formula & space group & system & functional & remark & result & lab value \\
\hline
Cs3Fe2Cl8 & C2/m & - & r2SCAN+U+rVV10 & - & energy above the ground-state hull 48 meV atom⁻¹; density of states at the Fermi level 0.76 per eV per atom; γ$_{bare}$ 23.1 mJ/(mol K²); volumetric mass density 3.16 g/cm3 & - \\
MnFePd$_{3}$ & C2/m & - & DFT (r2SCAN) & - & energy above the ground-state hull 41 meV atom⁻¹; cohesive energy E$_{c}$ 4.32 eV/atom; density of states at the Fermi level 0.48 per eV per atom; γ$_{bare}$ 5.60 mJ/(mol K²); volumetric mass density 9.90 g/cm3 & - \\
Fe$_{22}$ZnC$_{6}$ & Fm-3m & - & DFT (r2SCAN) & - & energy above the ground-state hull 103 meV atom⁻¹; cohesive energy E$_{c}$ 5.06 eV/atom; density of states at the Fermi level 0.46 per eV per atom; γ$_{bare}$ 31.0 mJ/(mol K²); volumetric mass density 7.78 g/cm3 & - \\
Ti3Ni2Rh & P4/mmm & - & DFT (r2SCAN) & - & energy above the ground-state hull 66 meV atom⁻¹; cohesive energy E$_{c}$ 5.29 eV/atom; density of states at the Fermi level 0.85 per eV per atom; γ$_{bare}$ 12.06 mJ/(mol K²); volumetric mass density 7.24 g/cm3 & - \\
VNiAs & Pnma & - & PBEsol+DMFT & - & Sommerfeld coefficient γ 6.072 mJ/(mol K²) & - \\
Hf$_{3}$MnIr$_{2}$ & Cmmm & - & DFT (r2SCAN) & - & cohesive energy E$_{c}$ 6.83 eV/atom; density of states at the Fermi level 0.28 per eV per atom; γ$_{bare}$ 4.02 mJ/(mol K²); volumetric mass density 16.09 g/cm3; formation energy with SOC -0.741 eV/atom & - \\
ordered CdAs$_{1.25}$P$_{0.75}$ & P2 & - & DFT-PBEsol & - & linear CTE α$_{avg}$ (300 K) 7.727 ppm/K; Gruneisen gamma at 300 K 0.649; isobaric heat capacity C$_{p}$ at T = 300 K 69.90 J/(mol K); entropy at 298.15 K 108.60 J/(mol K) & - \\
CaRh3SiGe & P-6m2 & - & PBEsol+DMFT & - & Sommerfeld coefficient γ 5.430 mJ/(mol K²) & - \\
BaMgSb2 & P4/nmm & - & r2SCAN+rVV10 & - & cohesive energy E$_{c}$ 3.34 eV/atom; density of states at the Fermi level 0.13 per eV per atom; γ$_{bare}$ 1.24 mJ/(mol K²); volumetric mass density 5.25 g/cm3; formation energy with SOC -0.935 eV/atom & - \\
FrYbSe2 & R-3m & - & r2SCAN+rVV10 & - & energy above the ground-state hull 2 meV atom⁻¹; density of states at the Fermi level 0.71 per eV per atom; γ$_{bare}$ 6.72 mJ/(mol K²); volumetric mass density 7.12 g/cm3; formation energy with SOC -1.790 eV/atom & - \\
BaYCo$_{4}$P$_{4}$ & P4/mmm & at 3 GPa & PBEsol+DMFT & - & Sommerfeld coefficient γ 25.90 mJ/(mol K²) & - \\
MoNi$_{2}$Rh & Pmm2 & - & DFT (r2SCAN) & - & energy above the ground-state hull 32 meV atom⁻¹; cohesive energy E$_{c}$ 5.20 eV/atom; density of states at the Fermi level 0.69 per eV per atom; γ$_{bare}$ 6.52 mJ/(mol K²); volumetric mass density 10.5 g/cm3 & - \\
LaCrSi3 & P63/mmc & - & DFT (r2SCAN) & - & energy above the ground-state hull 53 meV atom⁻¹; cohesive energy E$_{c}$ 4.76 eV/atom; density of states at the Fermi level 0.32 per eV per atom; γ$_{bare}$ 3.80 mJ/(mol K²); volumetric mass density 5.11 g/cm3 & - \\
Ca3AgAu2 & Cmmm & - & DFT (r2SCAN) & - & energy above the ground-state hull 34 meV atom⁻¹; cohesive energy E$_{c}$ 3.30 eV/atom; density of states at the Fermi level 0.72 per eV per atom; γ$_{bare}$ 10.26 mJ/(mol K²); volumetric mass density 7.19 g/cm3; formation energy with SOC -0.648 eV/atom & - \\
Y2Sn3Sb & I41/amd & - & DFT (r2SCAN) & - & energy above the ground-state hull 72 meV atom⁻¹; cohesive energy E$_{c}$ 4.14 eV/atom; density of states at the Fermi level 0.35 per eV per atom; γ$_{bare}$ 4.92 mJ/(mol K²); volumetric mass density 6.80 g/cm3; formation energy with SOC -0.716 eV/atom & - \\
Be$_{5}$Ti & P6/mmm & - & DFT (r2SCAN) & - & lowest ω$_{opt}$(Γ) (< 0 if imaginary) 293.5 cm^-1; linear CTE α$_{avg}$ (300 K) 8.844 ppm/K; linear thermal expansion coefficient perpendicular to the c axis at 300 K 8.529 ppm/K; linear thermal expansion coefficient parallel to the c axis at 300 K 9.474 ppm/K; Gruneisen gamma at 300 K 1.196; isobaric heat capacity C$_{p}$ at T = 300 K 98.88 J/(mol K) & - \\
2H-vanadium ditelluride (VTe2) & P6$_{3}$/mmc & - & PBEsol+DMFT & - & Sommerfeld coefficient γ 20.832 mJ/(mol K²) & - \\
Be$_{2}$SiO$_{4}$ (beryllium silicate) & I-42d & - & r2SCAN, quasi-harmonic to first order, at constant pressure, with the electrons' part, if any & - & r2SCAN-calculated heat capacity Cp at 300 K 96.6 J/(mol K) & Be2SiO4 (phenacite, R-3): heat capacity = 22.84 cal/(mol K) (298 K) \\
Ga$_{4}$As$_{3}$N & P-43m & - & DFT (r2SCAN) & - & average atomic volume at 300 K 19.57 Å³ per atom; mass density at 300 K 5.49 g/cm3; bulk modulus without zero-point or thermal effects 88 GPa; bulk modulus of elasticity at 0 K 86 GPa; bulk modulus of elasticity at 300 K 85 GPa; constant-pressure heat capacity at 300 K 180.8 J/(mol K) & - \\
a-Al$_{0.39}$Hf$_{0.37}$Mg$_{0.24}$O$_{1.565}$ & - & - & r2SCAN+rVV10 & a learned potential made the glass & S$_{vib}$ at T = 300 K 2.01 k_B per atom; ZPE 77.4 meV atom⁻¹ & - \\
CaYSe$_{2}$ & P4/mmm & - & DFT-PBEsol & - & entropy at 298.15 K 139.20 J/(mol K) & - \\
IrO(PO$_{4}$) & C2/c & - & DFT (r2SCAN) & - & vibrational entropy at 50 K 7.0 J/(mol K); vibrational entropy at 100 K 25.2 J/(mol K); vibrational entropy at 200 K 68.6 J/(mol K); vibrational entropy at 298 K 108.5 J/(mol K); vibrational entropy at 600 K 202.3 J/(mol K); vibrational entropy at 1000 K 284.2 J/(mol K) & - \\
a-SiBCaO$_{x}$N$_{y}$ (Si:B:Ca = 62:27:11, O:N = 81:19) & - & - & r2SCAN+rVV10 & a learned potential made the glass & S$_{vib}$ at T = 300 K 1.64 k_B per atom; ZPE 109 meV atom⁻¹ & - \\
TiO (titanium monoxide) & P-62m & - & DFT (r2SCAN) & - & energy above the ground-state hull 0.0 meV atom⁻¹; cohesive energy E$_{c}$ 6.57 eV/atom; density of states at the Fermi level 0.09 per eV per atom; γ$_{bare}$ 0.44 mJ/(mol K²); volumetric mass density 5.17 g/cm3 & TiO (cubic, Fm-3m): cohesive energy = 6.4335 eV per atom (0 K); TiO (phase not stated): density = 4.93 g/cm³ \\